Simulation summary

crystal	symmetry	functional	theoretical VBM–CBM gap [eV]
Cs5As3O10	P41212, tetragonal	DD-r²SCANH with spin-orbit coupling	7.50